Simulation summary

| compound | symmetry | method | result |
|---|---|---|---|
| monoclinic CdZnTeSe | #9 | DFT (r2SCAN) | powder d 36.5 pm/V; largest d with pump and harmonic polarised alike 56.0 pm/V; Miller ratio 0.155 pm/V |
| hexagonal ScAlCO | #186 | DFT (r2SCAN) | powder d 17.0 pm/V; largest d with pump and harmonic polarised alike 28.8 pm/V; Miller ratio 0.078 pm/V |
| calciotantite (CaTa4O11) | - | DFT (r2SCAN) | powder d 0.00 pm/V; largest d with pump and harmonic polarised alike 0.00 pm/V |
| 6H-SiC | P63mc | DFT (r2SCAN) | powder d 6.06 pm/V; largest d with pump and harmonic polarised alike 10.5 pm/V; Miller ratio 0.034 pm/V |
| trigonal SrGe4O9 | #150 | DFT (r2SCAN) | powder d 0.10 pm/V; largest d with pump and harmonic polarised alike 0.15 pm/V; Miller ratio 0.010 pm/V |
| trigonal LaGeBO5 | #144 | DFT (r2SCAN) | powder d 0.92 pm/V; largest d with pump and harmonic polarised alike 1.34 pm/V; Miller ratio 0.062 pm/V |
| trigonal Sr3Ga3NbSi2O14 | #150 | DFT (r2SCAN) | powder d 0.63 pm/V; largest d with pump and harmonic polarised alike 0.91 pm/V; Miller ratio 0.051 pm/V |
| BaSrCaWO6 | Cm | DFT (r2SCAN) | powder d 0.84 pm/V; largest d with pump and harmonic polarised alike 1.16 pm/V; Miller ratio 0.029 pm/V |
| tetragonal AgGa5Se4S4 | #111 | DFT (r2SCAN) | powder d 18.6 pm/V; largest d with pump and harmonic polarised alike 25.4 pm/V; Miller ratio 0.126 pm/V |
| orthorhombic SnOF2 | #29 | DFT (r2SCAN) | powder d 1.39 pm/V; largest d with pump and harmonic polarised alike 3.26 pm/V; Miller ratio 0.186 pm/V |
| monoclinic BaGa4Se7 | #7 | DFT (r2SCAN) | powder d 16.6 pm/V; largest d with pump and harmonic polarised alike 27.4 pm/V; Miller ratio 0.108 pm/V |
| Pb7Br2F12 | P-6 | DFT (r2SCAN) | powder d 0.33 pm/V; largest d with pump and harmonic polarised alike 0.48 pm/V; Miller ratio 0.014 pm/V |
| 3R-MoS2 | #160 | DFT (r2SCAN) | powder d 7.07 pm/V; largest d with pump and harmonic polarised alike 12.3 pm/V; Miller ratio 0.006 pm/V |
| orthorhombic In2S3 | #44 | DFT (r2SCAN) | powder d 20.4 pm/V; largest d with pump and harmonic polarised alike 32.1 pm/V; Miller ratio 0.209 pm/V |
| orthorhombic Ag2HgSiS4 | #31 | DFT (r2SCAN) | powder d 17.3 pm/V; largest d with pump and harmonic polarised alike 38.2 pm/V; Miller ratio 0.096 pm/V |
| monoclinic AgC12N2H8Cl | #5 | DFT (r2SCAN) | powder d 2.62 pm/V; largest d with pump and harmonic polarised alike 4.06 pm/V; Miller ratio 0.156 pm/V |
| AgScTe2 | R3m | DFT (r2SCAN) | powder d 27.8 pm/V; largest d with pump and harmonic polarised alike 37.9 pm/V; Miller ratio 0.030 pm/V |
| tetragonal Ba8ZrTi7O24 | #107 | DFT (r2SCAN) | powder d 10.3 pm/V; largest d with pump and harmonic polarised alike 12.3 pm/V; Miller ratio 0.124 pm/V |
| Ag2CuTaTe4 | P-42m | DFT (r2SCAN) | powder d 9.05 pm/V; largest d with pump and harmonic polarised alike 12.4 pm/V; Miller ratio 0.034 pm/V |
| cubic Cd3BeTe4 | #215 | DFT (r2SCAN) | powder d 36.0 pm/V; largest d with pump and harmonic polarised alike 49.2 pm/V; refractive index 2.723; Miller ratio 0.136 pm/V |
| RbLaSi(CN2)4 | I-4 | DFT (r2SCAN) | powder d 0.64 pm/V; largest d with pump and harmonic polarised alike 0.87 pm/V; Miller ratio 0.072 pm/V |
| rhombohedral Li2ZrTeO6 | #146 | DFT (r2SCAN) | powder d 1.69 pm/V; largest d with pump and harmonic polarised alike 3.01 pm/V; Miller ratio 0.065 pm/V |
| Pb2ZrTiO6 | I4mm | DFT (r2SCAN) | powder d 11.8 pm/V; largest d with pump and harmonic polarised alike 13.9 pm/V; Miller ratio 0.093 pm/V |
| tetragonal In2AlP3 | #119 | DFT (r2SCAN) | powder d 35.3 pm/V; largest d with pump and harmonic polarised alike 48.2 pm/V; Miller ratio 0.076 pm/V |